amblygonite (LiAl(PO<sub>4</sub>)F) | r²SCAN | NN P–O separation: 1.53 Å | NN Al–F separation: 1.84 Å | NN Li–F separation: 1.93 Å
C<sub>8</sub>H<sub>5</sub>ClN<sub>2</sub>O<sub>2</sub> [P2<sub>1</sub>/c] | r2SCAN+rVV10 | NN C–Cl separation: 1.74 Å
ZnSc6S5 [C2/m] | r²SCAN | NN Sc–S separation: 2.61 Å | NN Zn–Sc separation: 2.62 Å
tin bismuth antimonide (Sn<sub>4</sub>BiSb<sub>3</sub>) [Pm-3m] | r2SCAN+rVV10 | NN Sn–Bi separation: 3.08 Å | NN Sn–Sb separation: 3.08 Å
Ta-Ru-Zn compound Ta<sub>2</sub>Ru<sub>3</sub>Zn [P4/mmm] | r²SCAN | NN Ta–Ru separation: 2.62 Å | NN Ru–Zn separation: 2.69 Å
Ba2UTiTe7 [Pnma] | r2SCAN+rVV10 | NN Ti–Te separation: 2.80 Å | Te–Te nearest-neighbor distance: 3.08 Å | NN U–Te separation: 3.13 Å | NN Ba–Te separation: 3.55 Å
iron gallium carbide (Fe<sub>3</sub>GaC) [R-3m] | r²SCAN | NN Fe–C separation: 1.92 Å | NN Fe–Ga separation: 2.65 Å
TiPd7 [I4/mmm] | r²SCAN | Pd–Pd nearest-neighbor distance: 2.71 Å | NN Ti–Pd separation: 2.71 Å